At the r2SCAN level, the Ta-Nb-Au compound Ta₄Nb₄Au (I4/mmm) shows a mean net atomic charge of Ta from Bader analysis of 0.20 e, a mean net atomic charge of Nb from Bader analysis of 0.20 e and a mean net atomic charge of Au from Bader analysis of -1.60 e.

According to r2SCAN, the Sc-Mg-Pd-Ag compound ScMgPdAg (F4̄3m) has a mean net atomic charge of Sc from Bader analysis of 1.60 e, a mean net atomic charge of Mg from Bader analysis of 1.55 e, a mean net atomic charge of Pd from Bader analysis of -1.80 e and a mean net atomic charge of Ag from Bader analysis of -1.35 e.

According to r2SCAN, MgRuRhGe (magnesium ruthenium rhodium germanide) (F4̄3m) has a mean net atomic charge of Mg from Bader analysis of 1.61 e, a mean net atomic charge of Ru from Bader analysis of -0.83 e, a mean net atomic charge of Rh from Bader analysis of -0.96 e and a mean net atomic charge of Ge from Bader analysis of 0.18 e.

According to r2SCAN+rVV10, PbO (lead oxide) (Imm2) has a mean net atomic charge of Pb from Bader analysis of 1.22 e and a mean net atomic charge of O from Bader analysis of -1.22 e.

At the r2SCAN+U level, La₂NiSnO₆ (lanthanum nickel tin oxide) (R3̄) shows a mean net atomic charge of La from Bader analysis of 2.15 e, a mean net atomic charge of Ni from Bader analysis of 1.34 e, a mean net atomic charge of Sn from Bader analysis of 2.52 e and a mean net atomic charge of O from Bader analysis of -1.36 e.

At the r2SCAN level, the Ca-Pd-In compound Ca₂Pd₂In (C2/c) shows a mean net atomic charge of Ca from Bader analysis of 1.37 e, a mean net atomic charge of Pd from Bader analysis of -1.20 e and a mean net atomic charge of In from Bader analysis of -0.34 e.

At the r2SCAN+rVV10 level, β-In(IO₃)₃ shows a mean net atomic charge of In from Bader analysis of 2.10 e, a mean net atomic charge of I from Bader analysis of 2.73 e and a mean net atomic charge of O from Bader analysis of -1.14 e.

According to r2SCAN, MnAuAsO (P4/nmm) has a mean net atomic charge of Mn from Bader analysis of 1.48 e, a mean net atomic charge of Au from Bader analysis of -0.16 e, a mean net atomic charge of As from Bader analysis of 0.00 e and a mean net atomic charge of O from Bader analysis of -1.31 e.

At the r2SCAN level, SrRhGe₂Si (I4mm) shows a mean net atomic charge of Sr from Bader analysis of 1.38 e, a mean net atomic charge of Rh from Bader analysis of -0.99 e, a mean net atomic charge of Ge from Bader analysis of -0.13 e and a mean net atomic charge of Si from Bader analysis of -0.13 e.

At the r2SCAN level, Sc₄Nb₂In₃C₃ (scandium niobium indium carbide) (C2/c) shows a mean net atomic charge of Sc from Bader analysis of 1.59 e, a mean net atomic charge of Nb from Bader analysis of 1.26 e, a mean net atomic charge of In from Bader analysis of -0.89 e and a mean net atomic charge of C from Bader analysis of -2.07 e.

At the r2SCAN level, In₂O₃ (indium oxide) (R3̄) shows a mean net atomic charge of In from Bader analysis of 1.94 e and a mean net atomic charge of O from Bader analysis of -1.30 e.

At the r2SCAN level, Y6IrAg5 (Cmmm) shows a mean net atomic charge of Y from Bader analysis of 1.61 e, a mean net atomic charge of Ir from Bader analysis of -2.50 e and a mean net atomic charge of Ag from Bader analysis of -1.43 e.